Calculations on LaMnAs in P4/nmm, No. 129 with r2SCAN+D3(BJ) (remark: doubtful) yield a unit-cell volume of 132.6 Å³ and a number of atoms in the cell of 6.

Calculations on TaWN in P31m, No. 157 with r2SCAN yield a unit cell volume of 115.0 Å³, a number of formula units Z of 3 and a volume per atom of 12.78 Å³.

With AM05, we obtain for InGaSe2 in R3m, No. 160 a unit cell volume (hexagonal axes) of 281.2 Å³ and a number of formula units Z of 3.

Calculations on Al3InN2PAs in P1, No. 1 with PBEsol yield a unit-cell volume (Z = 1) of 129.3 Å³.